Calculations on LaPd5Sb2 (Immm) with r2SCAN yield a mean atomic volume of 20 Å³/atom.

Calculations on tetragonal MgAgBi (P4/nmm, No. 129) with r2SCAN yield a mean atomic volume of 24 Å³/atom.